First-principles data

| crystal | space group | system | method | remark | result | observed |
|---|---|---|---|---|---|---|
| C<sub>12</sub>H<sub>11</sub>N<sub>3</sub>O | P2<sub>1</sub>, #4 | - | r2SCAN+rVV10 | - | principal component of the electric field gradient at the oxygen site 22.2 ×10²¹ V/m²; asymmetry parameter of the electric field gradient at O 0.78; magnitude of the O quadrupole coupling constant 13.7 MHz; highest zero-field quadrupole resonance frequency of the O nuclei 3.77 MHz | - |
| La<sub>6</sub>NTe<sub>5</sub> | C2/m, #12 | - | r2SCAN+rVV10 | - | mean Bader charge on lanthanum atoms 1.47 e; mean Bader charge on nitrogen atoms -1.94 e; mean Bader charge on tellurium atoms -1.38 e | - |
| NbIrPb | F-43m, #216 | - | DFT (PBEsol) | - | atomic volume 20 Å^3/atom | - |
| IrBiSb | P2<sub>1</sub>/c, #14 | 121Sb Mössbauer spectrum | r2SCAN meta-GGA | - | Sb Mössbauer isomer shift with respect to InSb 0.13 mm/s; eQV_zz(Sb) 8.21 mm/s; principal component of the electric field gradient at the antimony site -18.7 ×10²¹ V/m²; asymmetry parameter of the electric field gradient at Sb 0.31 | - |
| Li<sub>2</sub>LaBiSe<sub>4</sub> | P2/m, #10 | - | r2SCAN meta-GGA | - | atomic volume 25 Å^3/atom | - |
| (11-20) SrPtTeO<sub>6</sub> surface | P312, #149 | film 7.9 angstroms in thickness | HSE06 hybrid DFT | - | average distance from each atom to its closest neighbor 1.953 angstrom; extent of the slab's atomic coordinates along the surface normal 7.246 angstrom; smallest interatomic separation 1.810 angstrom | - |
| NbNi<sub>2</sub> | Immm, #71 | - | DFT (PBEsol) | without LO-TO splitting | highest optical phonon frequency at Γ 244 cm-1 | - |
| (110) Tb<sub>4</sub>Fe<sub>3</sub>B<sub>6</sub> surface | C2/m, #12 | a half-occupied layer of B termination above Tb, Tb, 2 B and Fe | r2SCAN meta-GGA | - | mean in-plane tensile surface stress 2.3 N/m | - |
| Na<sub>2</sub>FeReO<sub>6</sub> | R-3, #148 | - | r2SCAN+U shifted to the HSE06 gap | - | long-wavelength refractive index 2.47; electronic dielectric constant 6.12; index of refraction n for 589 nm light 2.72; long-wavelength birefringence 0.024; optical birefringence at 589 nm 0.059; absorption threshold for vertical transitions at α = 1 μm⁻¹ 2.74 eV | - |
| GaAlSb2 | P-4m2 | - | r2SCAN+rVV10 | - | calculated E<sub>g</sub> (direct) 0.90 eV | - |
| ScMoC<sub>2</sub> | P6<sub>3</sub>/mmc, #194 | - | r2SCAN meta-GGA | - | mean imaginary dielectric constant ε₂ due to interband transitions at wavelengths of 800 to 2500 nm 14 | - |
| Nb3SiTe6 | Pnma | - | r2SCAN+rVV10 | - | surface energy of the most stable facet and termination 0.19 J m-2; work function Φ for the most stable facet and termination 4.97 eV | - |
| Mg<sub>2</sub>WO<sub>5</sub> | Cmcm, #63 | holes | HSE06 + SOC | - | thermoelectric power (TEP) at 900 K with doping of 1e+18 per cubic centimetre 759 μV/K; thermoelectric power (TEP) at 900 K with doping of 1e+19 per cubic centimetre 561 μV/K; thermoelectric power (TEP) at 900 K with doping of 1e+20 per cubic centimetre 364 μV/K; thermoelectric power (TEP) at 900 K with doping of 1e+21 per cubic centimetre 182 μV/K | - |
| ordered Sc<sub>0.5</sub>In<sub>0.25</sub>Al<sub>0.25</sub>N | P4mm, #99 | - | HSE06 hybrid DFT | - | calculated direct band gap 1.484 eV | - |
| ordered BiSeI<sub>0.5</sub>Br<sub>0.5</sub> | P3m1, #156 | - | r2SCAN+rVV10 shifted to the HSE06 gap | - | index of refraction at 589 nm for light polarized perpendicular to the c-axis 3.63; refractive index for 589 nm light polarised parallel to the c-axis 3.25 | - |
| CaMg<sub>3</sub>Ir | P2<sub>1</sub>/m, #11 | - | r2SCAN meta-GGA | - | lightness in the CIE L*a*b* color space 83; a* (CIELAB colour) 3; CIE b* 3; CIELAB chroma 4 | - |
| Sc2ZnB2 | Cmmm | - | r2SCAN meta-GGA | - | lightness in the CIE L*a*b* color space 68; a* (CIELAB colour) -4; CIE b* -5; CIELAB chroma 6 | - |
| Sr<sub>5</sub>Rh<sub>2</sub>Ag | I4/mcm, #140 | - | r2SCAN meta-GGA | - | unscreened plasma energy of the conduction electrons 2.15 eV; minimum principal-axis bare plasma energy ħω_p,min 2.07 eV; lowest-energy plasmon 5.91 eV; localised surface plasmon Q factor (−ε<sub>1</sub>/ε<sub>2</sub>) for 633 nm light 0.14; absorptance averaged over the solar spectrum in the opaque limit 46 %; fraction of daylight transmitted by a 10-nm-thick film 33 % | - |
| AlGa<sub>3</sub>N<sub>4</sub>(010) [Cm] [wurtzite (11-20)] deposited on Bi<sub>2</sub>GeTe<sub>4</sub>(0001) [R-3m] | - | - | r2SCAN+rVV10 | - | interface separation energy 0.44 J m-2; shortest film–substrate distance 2.88 angstrom; interface dipole 0.62 eV | - |
| ordered Hg<sub>0.5</sub>Zn<sub>0.5</sub>Te | I-42d, #122 | pressure: 4.5 GPa | HSE06 hybrid DFT | - | lowest zone-centre optic mode frequency (negative when imaginary) 22.47 cm-1 | - |
| KBaPO<sub>4</sub> | Pnma, #62 | 300 K | r2SCAN meta-GGA | - | median mean free path of heat-carrying phonons 8.2 nm; median v<sub>g</sub> (heat carriers) 2.4 km/s; median phonon lifetime (heat-carrying modes) 3.4 ps | - |
| Ca<sub>4</sub>MgRh | C2/c, #15 | - | r2SCAN meta-GGA | - | interband ε<sub>2</sub> at 0.5 eV 83; interband ε<sub>2</sub> at 0.75 eV 47; interband ε<sub>2</sub> at 1 eV 29; interband ε<sub>2</sub> at 1.25 eV 18; interband ε<sub>2</sub> at 1.5 eV 12; interband ε<sub>2</sub> at 2 eV 6.9 | - |
| Hf<sub>2</sub>Zr<sub>3</sub>VN<sub>6</sub> | P-62m, #189 | - | DFT (PBEsol) | - | bulk modulus K 266 GPa | - |
| ordered Hg<sub>0.5</sub>Cd<sub>0.5</sub>O | C2/m, #12 | native Hg interstitial | r2SCAN with HSE06 band edges | further charges may be stable; The perfect crystal gains by a distortion that a defect or a carrier set off in another calculation, so it is probably unstable at 0 K, and these numbers are for the undistorted form | unpaired electron number in the q = +2 state 0.00; unpaired electron number in the q = +1 state 1; unpaired electron number in the q = 0 state 0.00 | - |
| Ba<sub>2</sub>IrO<sub>6</sub> | P6<sub>3</sub>mc, #186 | - | r2SCAN meta-GGA | - | maximum ρλ over the transport axes 163 ×10⁻¹⁶ Ω m²; current spin polarization 96 % | - |
| Pd<sub>7</sub>ZnP<sub>2</sub>Te<sub>2</sub> | I4/mmm, #139 | - | r2SCAN meta-GGA | - | number of electrons in occupied 5s states per Te atom 1.8; barycentre of the filled part of the Te 5s band referenced to the Fermi energy -11.54 eV; number of electrons in occupied 5p states per Te atom 4.1; barycentre of the filled part of the Te 5p band referenced to the Fermi energy -3.37 eV | - |
| Y6MgSi2S14 | P3 | - | r2SCAN meta-GGA | - | E_above_hull 0.0 meV/atom; cohesive energy per atom 5.28 eV/atom; calculated density 3.68 g cm⁻³ | Y6MgSi2S14 (hexagonal, P63): density = 3.745 g/cm³ (single crystal, calculated from X-ray cell) |
| PtAu2 | P-3m1 | neutral Pt vacancy, 27-atom cell | r2SCAN meta-GGA | - | density of states N(E) averaged over approximately E<sub>F</sub> ± 0.4 eV 0.467 states/eV per atom | - |
| BaZnCd<sub>3</sub> | I4mm, #107 | with the lattice vectors of BaZnIn<sub>3</sub> | DFT (PBEsol) | - | lowest zone-centre optic mode frequency (negative when imaginary) 49.59 cm-1 | - |
| ordered Hg<sub>0.5</sub>Cd<sub>0.5</sub>Te | P3m1, #156 | vacant Hg site, under the most favorable growth conditions for the defect | r2SCAN+rVV10 with HSE06 band edges | further charges may be stable | energy of defect formation with the Fermi level at the gap centre 1.19 eV | - |
| I4/mmm Ca4Bi2O(001) on F-43m BeSe(110) | - | - | r2SCAN+rVV10 | - | interface separation energy 0.285 J m-2; shortest film–substrate distance 2.85 angstrom; interface dipole -0.202 eV | - |
| Nb2O3 | R-3 | (10-11) surface, on: cation | r2SCAN meta-GGA | - | CO adsorption energy at a metal or metalloid cation site -0.94 eV | - |